Simulation summary

We ran r2SCAN meta-GGA on ScAgS₂ [P3̄m1] and found that its square root of the per-axis mean-square displacement (MSD) of Ag at 0 K is 0.059 angstrom, its square root of the per-axis mean-square displacement (MSD) of Sc at 0 K is 0.047 angstrom and its square root of the per-axis mean-square displacement (MSD) of S at 0 K is 0.052 angstrom.
When CoErC₂ [Amm2] is calculated with r2SCAN meta-GGA, the square root of the per-axis mean-square displacement (MSD) of Er at 0 K is 0.030 angstrom, the square root of the per-axis mean-square displacement (MSD) of Co at 0 K is 0.037 angstrom and the square root of the per-axis mean-square displacement (MSD) of C at 0 K is 0.053 angstrom.
We ran r2SCAN meta-GGA on VZn₂N₃ [Cmc2₁] and found that its square root of the per-axis mean-square displacement (MSD) of Zn at 0 K is 0.042 angstrom, its square root of the per-axis mean-square displacement (MSD) of V at 0 K is 0.036 angstrom and its square root of the per-axis mean-square displacement (MSD) of N at 0 K is 0.053 angstrom.
When AlNi₂Tb₂ [Immm] is calculated with r2SCAN meta-GGA, the square root of the per-axis mean-square displacement (MSD) of Tb at 0 K is 0.036 angstrom, the square root of the per-axis mean-square displacement (MSD) of Ni at 0 K is 0.048 angstrom and the square root of the per-axis mean-square displacement (MSD) of Al at 0 K is 0.052 angstrom.
When BaCe(CO3)2F [R-3m] is calculated with r2SCAN+U, the square root of the per-axis mean-square displacement (MSD) of Ba at 0 K is 0.043 angstrom, the square root of the per-axis mean-square displacement (MSD) of Ce at 0 K is 0.034 angstrom, the square root of the per-axis mean-square displacement (MSD) of C at 0 K is 0.052 angstrom, the square root of the per-axis mean-square displacement (MSD) of O at 0 K is 0.064 angstrom and the square root of the per-axis mean-square displacement (MSD) of F at 0 K is 0.081 angstrom.
When RuNiLaSrO₆ [Pc] is calculated with r2SCAN+U, the square root of the per-axis mean-square displacement (MSD) of Sr at 0 K is 0.040 angstrom, the square root of the per-axis mean-square displacement (MSD) of La at 0 K is 0.035 angstrom, the square root of the per-axis mean-square displacement (MSD) of Ni at 0 K is 0.038 angstrom, the square root of the per-axis mean-square displacement (MSD) of Ru at 0 K is 0.029 angstrom and the square root of the per-axis mean-square displacement (MSD) of O at 0 K is 0.058 angstrom.
We ran r2SCAN meta-GGA on Nd4MnOSe6 [P63mc] and found that its square root of the per-axis mean-square displacement (MSD) of Nd at 0 K is 0.039 angstrom, its square root of the per-axis mean-square displacement (MSD) of Mn at 0 K is 0.053 angstrom, its square root of the per-axis mean-square displacement (MSD) of O at 0 K is 0.056 angstrom and its square root of the per-axis mean-square displacement (MSD) of Se at 0 K is 0.044 angstrom.
When TiSrSi₂O₇ [Cmcm] is calculated with r2SCAN meta-GGA, the square root of the per-axis mean-square displacement (MSD) of Sr at 0 K is 0.042 angstrom, the square root of the per-axis mean-square displacement (MSD) of Ti at 0 K is 0.039 angstrom, the square root of the per-axis mean-square displacement (MSD) of Si at 0 K is 0.040 angstrom and the square root of the per-axis mean-square displacement (MSD) of O at 0 K is 0.060 angstrom.
We ran r2SCAN meta-GGA on SnPb₂O₄ [P4₂/mbc] and found that its square root of the per-axis mean-square displacement (MSD) of Pb at 0 K is 0.035 angstrom, its square root of the per-axis mean-square displacement (MSD) of Sn at 0 K is 0.033 angstrom and its square root of the per-axis mean-square displacement (MSD) of O at 0 K is 0.061 angstrom.
We ran r2SCAN+rVV10 on PbBa₄Cl₁₀ [R3̄m] and found that its square root of the per-axis mean-square displacement (MSD) of Ba at 0 K is 0.042 angstrom, its square root of the per-axis mean-square displacement (MSD) of Pb at 0 K is 0.051 angstrom and its square root of the per-axis mean-square displacement (MSD) of Cl at 0 K is 0.061 angstrom.
When B-V2O5 [C2/c] is calculated with r2SCAN meta-GGA, the square root of the per-axis mean-square displacement (MSD) of V at 0 K is 0.037 angstrom and the square root of the per-axis mean-square displacement (MSD) of O at 0 K is 0.055 angstrom.
We ran r2SCAN meta-GGA on 3R-CaGe₂ and found that its square root of the per-axis mean-square displacement (MSD) of Ca at 0 K is 0.052 angstrom and its square root of the per-axis mean-square displacement (MSD) of Ge at 0 K is 0.042 angstrom.
We ran r2SCAN meta-GGA on CaSiF₆ [R3̄] and found that its square root of the per-axis mean-square displacement (MSD) of Ca at 0 K is 0.050 angstrom, its square root of the per-axis mean-square displacement (MSD) of Si at 0 K is 0.045 angstrom and its square root of the per-axis mean-square displacement (MSD) of F at 0 K is 0.068 angstrom.
We ran r2SCAN meta-GGA on ZnMg₅N₄ [Pmmn] and found that its square root of the per-axis mean-square displacement (MSD) of Mg at 0 K is 0.051 angstrom, its square root of the per-axis mean-square displacement (MSD) of Zn at 0 K is 0.042 angstrom and its square root of the per-axis mean-square displacement (MSD) of N at 0 K is 0.055 angstrom.
We ran r2SCAN+rVV10 on 3R-Lu₂CCl₂ and found that its square root of the per-axis mean-square displacement (MSD) of Lu at 0 K is 0.030 angstrom, its square root of the per-axis mean-square displacement (MSD) of C at 0 K is 0.057 angstrom and its square root of the per-axis mean-square displacement (MSD) of Cl at 0 K is 0.051 angstrom.
We ran r2SCAN+U on Ca5FeO6 [C2/m] and found that its square root of the per-axis mean-square displacement (MSD) of Ca at 0 K is 0.044 angstrom, its square root of the per-axis mean-square displacement (MSD) of Fe at 0 K is 0.047 angstrom and its square root of the per-axis mean-square displacement (MSD) of O at 0 K is 0.058 angstrom.
We ran r2SCAN+rVV10 on Al₂Sr₃P₄ [Pnnm] and found that its square root of the per-axis mean-square displacement (MSD) of Sr at 0 K is 0.044 angstrom, its square root of the per-axis mean-square displacement (MSD) of Al at 0 K is 0.052 angstrom and its square root of the per-axis mean-square displacement (MSD) of P at 0 K is 0.051 angstrom.
We ran r2SCAN meta-GGA on RbKB₂H₈ [R3̄m] and found that its square root of the per-axis mean-square displacement (MSD) of Rb at 0 K is 0.057 angstrom, its square root of the per-axis mean-square displacement (MSD) of K at 0 K is 0.068 angstrom, its square root of the per-axis mean-square displacement (MSD) of B at 0 K is 0.085 angstrom and its square root of the per-axis mean-square displacement (MSD) of H at 0 K is 0.161 angstrom.
We ran r2SCAN meta-GGA on RhGaZn₃O₆ [R3m] and found that its square root of the per-axis mean-square displacement (MSD) of Zn at 0 K is 0.042 angstrom, its square root of the per-axis mean-square displacement (MSD) of Ga at 0 K is 0.036 angstrom, its square root of the per-axis mean-square displacement (MSD) of Rh at 0 K is 0.029 angstrom and its square root of the per-axis mean-square displacement (MSD) of O at 0 K is 0.052 angstrom.
We ran r2SCAN meta-GGA on Y3TaO7 [P-1] and found that its square root of the per-axis mean-square displacement (MSD) of Y at 0 K is 0.035 angstrom, its square root of the per-axis mean-square displacement (MSD) of Ta at 0 K is 0.027 angstrom and its square root of the per-axis mean-square displacement (MSD) of O at 0 K is 0.057 angstrom.
When In₆Se₃S₂ [R3̄m] is calculated with r2SCAN+rVV10, the square root of the per-axis mean-square displacement (MSD) of In at 0 K is 0.047 angstrom, the square root of the per-axis mean-square displacement (MSD) of Se at 0 K is 0.046 angstrom and the square root of the per-axis mean-square displacement (MSD) of S at 0 K is 0.060 angstrom.
We ran r2SCAN meta-GGA on Sr2ZrSnO6 [P21/c] and found that its square root of the per-axis mean-square displacement (MSD) of Sr at 0 K is 0.041 angstrom, its square root of the per-axis mean-square displacement (MSD) of Zr at 0 K is 0.031 angstrom, its square root of the per-axis mean-square displacement (MSD) of Sn at 0 K is 0.028 angstrom and its square root of the per-axis mean-square displacement (MSD) of O at 0 K is 0.059 angstrom.
We ran r2SCAN+U on CrCdF₆ [R3̄] and found that its square root of the per-axis mean-square displacement (MSD) of Cd at 0 K is 0.045 angstrom, its square root of the per-axis mean-square displacement (MSD) of Cr at 0 K is 0.043 angstrom and its square root of the per-axis mean-square displacement (MSD) of F at 0 K is 0.070 angstrom.
We ran r2SCAN meta-GGA on BeZnS₂ [Pmn2₁] and found that its square root of the per-axis mean-square displacement (MSD) of Zn at 0 K is 0.046 angstrom, its square root of the per-axis mean-square displacement (MSD) of Be at 0 K is 0.068 angstrom and its square root of the per-axis mean-square displacement (MSD) of S at 0 K is 0.047 angstrom.